{"formula": "Pb₂Sr₃Ba₃SbGe₃", "sg": "C2", "case": "-1% equibiaxial strain in (010)", "xc": "SevenNet-l3i5 (machine-learned potential)", "average volume per atom [A^3/atom]": 35.5}